1. LaNi3 [#166]: DFT-r2SCAN convex hull distance ΔE_hull 23 meV atom⁻¹, atomisation energy per atom 4.71 eV/atom, total density of states (TDOS) at EF 0.87 per eV per atom, Sommerfeld parameter γ from the bare DOS at EF 8.16 mJ/(mol K²), mass density 7.64 g/cm3
2. Sc7Mg2Co2 [#44]: DFT-r2SCAN convex hull distance ΔE_hull 121 meV atom⁻¹, atomisation energy per atom 3.78 eV/atom, total density of states (TDOS) at EF 0.80 per eV per atom, Sommerfeld parameter γ from the bare DOS at EF 20.8 mJ/(mol K²), mass density 3.31 g/cm3